Simulation summary

1. 1T-CrTe2 (space group P-3m1): rev-vdW-DF2 conventional cell volume 75.54 Å³, number of formula units Z 1, volume per atom 25.18 Å³